{"formula": "ScPd3In2", "sg": "P-3m1, #164", "xc": "r2SCAN", "volume of the unit cell [Å³]": 209.3, "number of formula units Z": 2, "volume per atom [Å³]": 17.44}